First-principles data

| crystal | space group | method | calculated energy band gap [eV] |
|---|---|---|---|
| AgRh₅S₈ | F4̄3m | HSE06 | 0.00 |
| La₂Ag₄Al₃Si | P4̄m2 | HSE06 | 0.00 |
| Ba3SnN | Pm-3m | HSE06 | 0.00 |
| Ca₂CeO₄ | Pbam | HSE06 | 4.13 |
| Bi₂IrSe₄Cl | C2/m | HSE06 | 1.13 |
| RaGdAgSe₃ | Cmcm | HSE06 | 2.15 |
| GaCrSe₃ | Pnma | HSE06 | 1.92 |
| Pd₃Si₂ | P3̄m1 | MS-PBEl | 0.00 |
| MgNi₂O₃(O₂) | Cmcm | HSE06 | 0.00 |
| Li₂La₃CmSb₂O₁₂ | P1 | r2SCAN | 4.28 |
| Ba₂MoF₈ | C2/m | HSE06 | 2.23 |
| AlNSCl₃ | P2₁/c | HSE06 | 3.57 |